When Cs3LaLu2S6 in Cm is calculated with HSE06 hybrid DFT (remark: doubtful), the orientationally averaged effective hole mass (harmonic average) is 0.708 m_0.
We ran GGA-PBEsol on Sr4BiBr5 in C2/m and found that its orientationally averaged effective hole mass (harmonic average) is 0.429 m_0.
When AlGaScN3 in P3m1 is calculated with OFR2, the orientationally averaged effective hole mass (harmonic average) is 0.676 m_0.
We ran HSE12s on Al2SrS2Se2 in Cccm and found that its orientationally averaged effective hole mass (harmonic average) is 0.741 m_0, its Hill shear modulus is 21.92 GPa, its Young's modulus E in the Hill approximation is 54.63 GPa, its highest Γ-point phonon frequency of the simulation cell is 493.9 1/cm, its ν (Hill average) is 0.246 and its longitudinal sound speed in the polycrystalline material is 4.373 km s⁻¹.